Calculated properties

We ran PBEsol on PdNiIn2 (P4/mmm) and found that its unit-cell volume (Z = 1) is 64.06 Å³.
We ran r2SCAN on Mo7B2 (P4/mbm) and found that its unit-cell volume is 248.4 Å³ and its number of atoms in the cell is 18.
When CaMo2Al4 (I4/mmm) is calculated with r2SCAN, the unit-cell volume is 243.0 Å³ and the number of atoms in the cell is 14.
When Au2PdSn (R3m) is calculated with HSE06, the unit-cell volume (hexagonal axes, 12 atoms) is 240.1 Å³.
We ran WC on La2YLuO6 (R3) and found that its unit-cell volume (hexagonal axes) is 466.1 Å³ and its number of atoms in the cell is 30.
When Ge2Si3 (Cm) is calculated with SevenNet-0 (machine-learned potential), the unit-cell volume (20 atoms) is 431.8 Å³ and the volume per atom is 21.59 Å³.
We ran MACE-MPA-0 (machine-learned potential) on Al3PAs2 (P3m1) and found that its unit-cell volume (12 atoms) is 269.0 Å³.
When Sn2GeSiO8 (Cmm2) is calculated with rigid-ion Morse (force field), the unit-cell volume (24 atoms) is 248.4 Å³ and the volume per atom is 10.35 Å³.
When CsBaPtAu (F-43m) is calculated with r2SCANh, the unit-cell volume is 507.8 Å³ and the number of formula units Z is 4.
When Ti6GaSi (P-6m2) is calculated with LDA, the unit-cell volume is 119.3 Å³ and the number of atoms in the cell is 8.
When Pb2TiMoO6 (Fm-3m) is calculated with PBE, the unit-cell volume is 511.6 Å³ and the number of atoms in the cell is 40.
We ran PBEsol on Sr5AgO6 (C2/m) and found that its unit-cell volume (24 atoms) is 387.4 Å³.
We ran PBEsol on NiAg (Pmma) and found that its unit-cell volume is 53.98 Å³ and its number of atoms in the cell is 4.
When CoNiCd2 (P4/mmm) is calculated with PET-OMat-S (machine-learned potential), the unit-cell volume (4 atoms) is 61.37 Å³.
We ran r2SCAN on Ti2FeSi2 (C2/m) and found that its unit-cell volume (20 atoms) is 279.0 Å³.
When In6Al2PtO8 (Fm-3m) is calculated with r2SCAN, the unit-cell volume is 985.4 Å³, the number of formula units Z is 4 and the volume per atom is 14.49 Å³.
We ran HSE06 on HfSTe (F-43m) and found that its unit-cell volume is 1356 Å³ and its number of atoms in the cell is 48.
We ran PBEsol on Fe4Co4SiGe3 (Cm) and found that its unit-cell volume (48 atoms) is 538.7 Å³.
When ZnCdSb2Te4Cl2 (C2/m) is calculated with PBEsol, the unit-cell volume (20 atoms) is 580.3 Å³.
We ran PBE on MgCO3 (Pnma) and found that its unit-cell volume (20 atoms) is 199.6 Å³ and its volume per atom is 9.982 Å³.
When Pb3SnTe4 (R-3m) is calculated with HSE06+D3, the unit-cell volume (hexagonal axes) is 769.9 Å³ and the number of atoms in the cell is 24.
We ran r2SCAN+rVV10 on HfZrCl8 (P2) and found that its unit-cell volume is 270.1 Å³, its number of atoms in the cell is 10 and its volume per atom is 27.01 Å³.
When YMo2N3 (P-31m) is calculated with r2SCAN, the unit-cell volume is 439.6 Å³, the number of atoms in the cell is 36 and the volume per atom is 12.21 Å³.
When SnMoN (P-3) is calculated with r2SCAN+rVV10, the unit-cell volume is 1396 Å³ and the number of atoms in the cell is 72.
We ran LDA on CsAgC2 (P42/mmc) (remark: doubtful: it relaxed to a cell whose proportions differ from the given one's by over 8%) and found that its unit-cell volume is 217.4 Å³, its number of atoms in the cell is 8 and its volume per atom is 27.17 Å³.
We ran r2SCAN on Ti2Co3NiAl10 (Amm2) and found that its unit-cell volume is 433.2 Å³, its number of formula units Z is 2 and its volume per atom is 13.54 Å³.
When Cs2RbI3 (P-3m1) is calculated with HSE06, the unit-cell volume (Z = 1) is 341.6 Å³.
We ran PET-MAD-S 1.6+D3(BJ) (machine-learned potential) on InAlSb2 (P-4m2) and found that its unit-cell volume is 126.4 Å³, its number of formula units Z is 1 and its volume per atom is 31.61 Å³.
We ran r2SCAN on NaLaSiO4 (Pnma) and found that its unit-cell volume is 373.0 Å³ and its number of atoms in the cell is 28.
When ZnAlNO (Pmc21) is calculated with vdW-DF-cx, the unit-cell volume (Z = 2) is 89.71 Å³.
When InAl3N2P2 (P3m1) is calculated with OFR2, the unit-cell volume is 128.5 Å³ and the number of formula units Z is 1.
We ran r2SCAN on Pr2TiO5 (Pnma) and found that its unit-cell volume (Z = 4) is 486.1 Å³.